Calculated properties

## SbI3/MoSi2N4 vdW heterojunction
r2SCAN+rVV10 with HSE06 band edges results
conduction-band offset (top layer minus the bottom layer): -0.452 eV

## GaGeTe/WSeTe vdW heterojunction
r2SCAN+rVV10 with HSE06 band edges results
conduction-band offset (top layer minus the bottom layer): -0.544 eV

## MgCl2/GeSe vdW heterojunction
r2SCAN+rVV10 with HSE06 band edges results
conduction-band offset (top layer minus the bottom layer): 1.39 eV

## Mo0.75W0.25Se2 on HfSe2
r2SCAN+rVV10 with HSE06 band edges results
conduction-band offset (top layer minus the bottom layer): 0.962 eV

## CdBr2/Bi2Se3 vdW heterojunction
r2SCAN+rVV10 with HSE06 band edges results
conduction-band offset (top layer minus the bottom layer): 1.89 eV

## PbO/GaS vdW heterojunction
r2SCAN+rVV10 with HSE06 band edges results
conduction-band offset (top layer minus the bottom layer): 1.72 eV

## BiOBr/ZrSe3 vdW heterojunction
r2SCAN+rVV10 with HSE06 band edges results
conduction-band offset (top layer minus the bottom layer): -0.292 eV

## Mo0.25W0.75Te2/MoTe2 vdW heterojunction
r2SCAN+rVV10 with HSE06 band edges results
conduction-band offset (top layer minus the bottom layer): 0.125 eV